Calculated properties

1. monoclinic PdPt5Cu6 (P2/m, No. 10): r2SCAN ρλ along the worst axis 10.7 ×10⁻¹⁶ Ω m²